| compound | symmetry | functional | remark | result |
|---|---|---|---|---|
| niobium subcarbide | Fd-3m | DFT (PBE) | - | cell volume V (48 atoms) 683.0 Å³ |
| InGaAlP3 | Cm | PET-OMAD-S+D3(BJ) (machine-learned potential) | - | unit cell volume 255.1 Å³; number of formula units Z 2; volume per atom 21.26 Å³ |
| HgZnO2 | P3m1 | vdW-DF-C09 | - | unit-cell volume (12 atoms) 171.9 Å³ |
| K2NiF4-type La2CoO4 | - | DFT (r2SCAN) | - | unit cell volume 188.6 Å³; number of formula units Z 2 |
| SnSi3Ge4 | Amm2 | MACE-MPA-0 (machine-learned potential) | - | unit cell volume 373.6 Å³; number of atoms in the cell 16 |
| Ta7Cr | Cmmm | SevenNet-l3i5 (machine-learned potential) | - | volume of the conventional unit cell 282.8 Å³; number of formula units Z 2; volume per atom 17.68 Å³ |
| In3GaPAs3 | Pmm2 | optB88-vdW | - | cell volume V 221.5 Å³; number of formula units Z 1; volume per atom 27.69 Å³ |
| Al3Se2S | Cm | DFT (LDA) | - | cell volume (Z = 4) 555.3 Å³; volume per atom 23.14 Å³ |
| CdAl2SeS3 | P1 | DFT (r2SCAN) | - | unit cell volume 165.0 Å³; number of formula units Z 1; volume per atom 23.57 Å³ |
| Si4C3Ge | P-43m | DFT (LDA) | - | unit cell volume (Z = 1) 98.66 Å³ |
| Ba2OsBiO6 | R-3 | hybrid DFT (HSE06) | not the ground state | unit cell volume (hexagonal axes, 30 atoms) 458.0 Å³ |
| FeSbTe | Pnma | HISS | not the ground state; doubtful: it relaxed to a cell whose proportions differ from the given one's by over 8% | conventional cell volume 360.9 Å³; number of atoms in the cell 12 |
| ZrTiCrN3 | P3m1 | MACE-MPA-0 (machine-learned potential) | not the ground state | unit cell volume (6 atoms) 59.71 Å³ |
| K4CuMnF8 | P4/mmm | PBE+U | - | cell volume V 233.4 Å³; number of formula units Z 1 |
| Ti2Mn2Co2SnGe | P-4m2 | SOGGA | - | unit cell volume 100.5 Å³; number of atoms in the cell 8 |
| copper(II) oxysulfate | C2/m | rVV10 | - | unit cell volume (32 atoms) 393.6 Å³; volume per atom 12.30 Å³ |
| Er2Ni3B6 | Cmmm | DFT (r2SCAN) | - | conventional cell volume (Z = 2) 225.5 Å³ |
| InSeS | C2/m | DFT (PBEsol) | - | unit cell volume 271.1 Å³; number of formula units Z 4; volume per atom 22.59 Å³ |
| MoB4 | P-3m1 | r2SCAN+rVV10 | - | unit-cell volume 514.2 Å³; number of atoms in the cell 60 |
| TiTaC2 | Pmmn | r2SCAN+SOC | - | cell volume V 85.13 Å³; number of atoms in the cell 8 |
| Pd6In2H | Fm-3m | DFT (r2SCAN) | - | cell volume (36 atoms) 519.8 Å³ |
| Ag3Cu | P4/mmm | DFT (PBEsol) | - | unit-cell volume (Z = 1) 61.40 Å³ |
| NdNiAl2 | Cmcm | PET-OMat-S (machine-learned potential) | - | volume of the conventional unit cell (Z = 4) 305.3 Å³ |
| Zr6PtPd | Pm-3 | DFT (LDA) | - | unit cell volume (8 atoms) 153.6 Å³; volume per atom 19.20 Å³ |